Simulation summary

Compound; Symmetry; Functional; Remark; Result
LaBiTeO6; P212121; r2SCAN meta-GGA; -; "unit cell volume 537.1 Å³; number of formula units Z 4"
Cu2 Hg1 In2 S5; Cm; r2SCAN meta-GGA; -; "unit cell volume 442.0 Å³; number of atoms in the cell 20; volume per atom 22.10 Å³"
ordered AlTe0.25Se0.5S0.25; P3m1; SevenNet-l3i5+D3(BJ) (machine-learned potential); -; "volume of the unit cell 207.6 Å³; number of atoms in the cell 8"
ordered In0.5Ga0.5P; P3m1; GGA-PBEsol; -; "unit cell volume 181.6 Å³; number of atoms in the cell 8; volume per atom 22.70 Å³"
Ga3 Li1; Pm-3m; MACE-MPA-0 (machine-learned potential); -; "volume of the unit cell 67.90 Å³; number of atoms in the cell 4; volume per atom 16.98 Å³"
Br2 I1 Na1; C2/m; optB88-vdW; -; conventional cell volume (8 atoms) 300.6 Å³
Bi4 Ge1 Te7; P-3m1; r²SCAN+rVV10; -; "conventional cell volume (Z = 1) 402.9 Å³; volume per atom 33.57 Å³"
Br1 I2 Tl3; P4/mmm; GGA-PBE; -; "conventional cell volume 222.6 Å³; number of formula units Z 1"
Mo3 S4 Se2 Te2 Zr1; P1; rVV10; doubtful: it relaxed to a cell whose proportions differ from the given one's by over 8%; "volume of the unit cell 262.2 Å³; number of atoms in the cell 12"
Hf1 S1 Se1; P3m1; DFT-LDA; -; "unit-cell volume 66.02 Å³; number of atoms in the cell 3"
ordered In0.75Al0.25P0.75As0.25; Cm; HISS; -; conventional cell volume (16 atoms) 391.5 Å³
ordered Cd0.75Zn0.25Te; C2/m; GGA-PBEsol; -; "volume of the conventional unit cell 414.9 Å³; number of atoms in the cell 16"
Zn2SeTe; P3m1; GGA-PBE; -; "unit-cell volume (4 atoms) 105.5 Å³; volume per atom 26.37 Å³"
21R-silicon carbide; -; AM05; -; "cell volume V (hexagonal axes) 438.5 Å³; number of formula units Z 21"
Ca2SnGeTe4; Cm; r2SCAN meta-GGA; -; "unit cell volume 514.4 Å³; number of atoms in the cell 16"
HfSiF8; Cccm; r²SCAN+rVV10; -; "cell volume (Z = 4) 506.8 Å³; volume per atom 12.67 Å³"